{"formula": "RuTa3", "sg": "P4/mmm", "xc": "HSE06", "cell volume V [Å³]": 67.03, "number of atoms in the cell": 4, "volume per atom [Å³]": 16.76}
{"formula": "TiN", "xc": "r2SCAN+rVV10", "cell volume (8 atoms) [Å³]": 75.36}